## Ca2Ni4RuGe3 (P-4m2)
r2SCAN+SOC results
magnetic anisotropy constant: -0.58 MJ/m³
magnetic anisotropy energy: -0.58 meV per magnetic atom

## C2 Fe2 Sc1 (Fddd)
r2SCAN+SOC results
magnetic anisotropy constant: 0.11 MJ/m³
magnetic anisotropy energy: 0.017 meV per magnetic atom
spin magnetisation: 0.12 T

## Fe1 Rh1 Sn1 Ti1 (F-43m)
r2SCAN+SOC results
magnetic anisotropy constant: -0.29 MJ/m³
magnetic anisotropy energy: -0.11 meV per magnetic atom

## Ir2 Ni6 Si1 (C2/m)
r2SCAN+SOC results
magnetic anisotropy constant: 4.73 MJ/m³
magnetic anisotropy energy: 0.51 meV per magnetic atom
magnetic anisotropy field: 26 T
magnetic hardness parameter: 5.25
bound on the energy product: 43 kJ/m³
spin magnetisation: 0.46 T

## Ag2 Ba1 Mn1 O8 V2 (P-3)
r2SCAN+SOC results
magnetic anisotropy constant: -0.066 MJ/m³
magnetic anisotropy energy: -0.080 meV per magnetic atom
spin magnetisation: 0.30 T

## NbCoP (Pnma)
r2SCAN+SOC results
magnetic anisotropy constant: 0.50 MJ/m³
magnetic anisotropy energy: 0.12 meV per magnetic atom
magnetic anisotropy field: 5.3 T
magnetic hardness parameter: 3.36
bound on the energy product: 11 kJ/m³
spin magnetisation: 0.24 T

## Al2 C2 Cr3 Ti1 (P3m1)
r2SCAN+SOC results
magnetic anisotropy constant: 0.16 MJ/m³
magnetic anisotropy energy: 0.032 meV per magnetic atom

## C10H10Br4MnN2 (C2/c)
r2SCAN+SOC results
magnetic anisotropy constant: 0.030 MJ/m³
magnetic anisotropy energy: 0.063 meV per magnetic atom

## Ag1 F6 Zn1 (R-3)
r2SCAN+SOC results
magnetic anisotropy constant: 0.33 MJ/m³
magnetic anisotropy energy: 0.21 meV per magnetic atom

## Co2 Hf1 Zn1 (Fm-3m)
r2SCAN+SOC results
magnetic anisotropy constant: 2.41 MJ/m³
magnetic anisotropy energy: 0.41 meV per magnetic atom

## Cr1 Nb1 S4 (P2/m)
r2SCAN+SOC results
magnetic anisotropy constant: 0.048 MJ/m³
magnetic anisotropy energy: 0.036 meV per magnetic atom

## HfNiRh4Zn2 (P4/mmm)
r2SCAN+SOC results
magnetic anisotropy constant: -0.26 MJ/m³
magnetic anisotropy energy: -0.18 meV per magnetic atom
spin magnetisation: 0.23 T

## Ca1 Ga8 Mn4 (I4/mmm)
r2SCAN+SOC results
magnetic anisotropy constant: -0.53 MJ/m³
magnetic anisotropy energy: -0.17 meV per magnetic atom

## Cr3 Rh1 Te8 (R-3m)
r2SCAN+SOC results
magnetic anisotropy constant: 0.055 MJ/m³
magnetic anisotropy energy: 0.036 meV per magnetic atom
spin magnetisation: 0.29 T

## Ca1 Mg6 Mn1 O8 (P4/mmm)
r2SCAN+SOC results
magnetic anisotropy constant: 0.044 MJ/m³
magnetic anisotropy energy: 0.045 meV per magnetic atom

## La2 Mn2 O3 Se2 (I4/mmm)
r2SCAN+SOC results
magnetic anisotropy constant: 0.085 MJ/m³
magnetic anisotropy energy: 0.043 meV per magnetic atom

## WMnPd6 (P4/mmm)
r2SCAN+SOC results
magnetic anisotropy constant: -0.67 MJ/m³
magnetic anisotropy energy: -0.50 meV per magnetic atom
spin magnetisation: 0.50 T

## C3 Cr2 Ti2 (C2/m)
r2SCAN+SOC results
magnetic anisotropy constant: 0.12 MJ/m³
magnetic anisotropy energy: 0.029 meV per magnetic atom

## Fe1 Ge1 Ru1 Ta1 (F-43m)
r2SCAN+SOC results
magnetic anisotropy constant: -1.50 MJ/m³
magnetic anisotropy energy: -0.53 meV per magnetic atom

## C1 Mn1 Sc2 Zn1 (P4/mmm)
r2SCAN+SOC results
magnetic anisotropy constant: -0.51 MJ/m³
magnetic anisotropy energy: -0.25 meV per magnetic atom

## As1 Ru1 V1 (Pnma)
r2SCAN+SOC results
magnetic anisotropy constant: 0.19 MJ/m³
magnetic anisotropy energy: 0.051 meV per magnetic atom

## Bi1 Fe2 In1 O6 (R3)
r2SCAN+SOC results
magnetic anisotropy constant: -0.30 MJ/m³
magnetic anisotropy energy: -0.11 meV per magnetic atom

## Bi1 In1 Mn1 O6 (P-31c)
r2SCAN+SOC results
magnetic anisotropy constant: 0.20 MJ/m³
magnetic anisotropy energy: 0.13 meV per magnetic atom

## CaMnC (P4/nmm)
r2SCAN+SOC results
magnetic anisotropy constant: 1.15 MJ/m³
magnetic anisotropy energy: 0.35 meV per magnetic atom